Al3V13 (No. 38)
functional: DFT-r2SCAN
bulk modulus: 143 GPa